Simulation summary

At the DFT (PBE) level, 1T-palladium ditelluride (under biaxial strain of -2.4% in the (0001) plane) shows a lowest optical phonon at the zone centre (negative if imaginary) of 81.84 cm⁻¹. At the RPBE level, Ra5Sc4O11 in Cc (compare: mixture) shows a band gap in RPBE of 2.46 eV. According to DFT (r2SCAN), LaSbSe in P2_1/m (NM calculation) has a volume of 28 Å³/atom. At the DFT (PBE) level, PdCl2 in R-3 shows a calculated band gap of 1.5 eV. According to r²SCAN+D4, AlCdCl4 in P-1 has an energy of formation of -1.6 eV/atom. According to DFT (PBEsol), Ag3Ti in P4/mmm has a bulk modulus of 122 GPa. At the DFT (PBE) level, B2C3Th7 in Pm shows a net moment of 0.0 μB/atom. According to r²SCAN+D4, CH2PN in Cm has a volume of 17 Å³/atom.